DFT results

At the r²SCAN level, Mg$_7$Pr$_4$Ge$_6$ (space group #12) shows a C$_{44}$ of 49.3 GPa, a C$_{55}$ of 41.4 GPa, a C$_{66}$ of 52.8 GPa, a C$_{15}$ of 11.4 GPa, a C$_{25}$ of -7.5 GPa and a C$_{35}$ of -0.9 GPa. According to r²SCAN+rVV10, amorphous Si78Al22 oxynitride with 55% N (remark: a learned potential made the glass) has a mass per unit volume of 2.88 g/cc. At the r²SCAN level, ZnCoHf$_2$ (space group #123) shows an average Hf Bader charge of 1.24 e, an average Co Bader charge of -1.35 e and an average Zn Bader charge of -1.12 e. At the r²SCAN+rVV10 with HSE06 band edges level, the hexagonal Mg (10$\bar{1}$0)/HfO$_2$ (100) [Pca2$_1$] contact, lattice match 2 (remark: this method failed a lab check: a barrier's change between two metals on one substrate) shows a Φ$_{Bn}$ of 1.17 eV and a Φ$_{Bp}$ of 4.87 eV. At the r²SCAN level, Y3Co2Zn4 (space group C2/m) shows an average Y Bader charge of 1.63 e, an average Co Bader charge of -0.91 e and an average Zn Bader charge of -0.77 e. According to r²SCAN+rVV10, NaOH·H$_2$O (space group #61) has a hole effective mass along the a axis of 6.9 m_0, an effective hole mass along the crystallographic c axis of 10 m_0 and a hole mass along the b-axis of 29 m_0. According to r²SCAN+D3(BJ), a Zn$_3$Mg$_2$SSe$_4$(010) slab (space group #44) (8.1 Å film) (remark: doubtful: it includes the strain energy of another functional's geometry) has a surface formation energy of 0.62 J/m2. At the r²SCAN level, SnZnCaAs$_2$ (space group #36) shows a magnitude of the Zn quadrupole coupling constant of 11.2 MHz, a maximum zinc nuclear quadrupole resonance (NQR) frequency of 3.27 MHz, a V$_{zz}$ at the Sn nucleus of -15.1 ×10²¹ V/m² and a Sn quadrupolar asymmetry parameter η$_Q$ of 0.06.